{"formula": "Ti2Au", "sg": "I4/mmm, No. 139", "case": "interstitial He", "xc": "r2SCAN meta-GGA", "binding energy of one added He atom [eV]": -2.93, "volume that one added He atom takes up [Å³]": 8.8, "change of the cell's net moment with one He atom added [μB]": 0.00}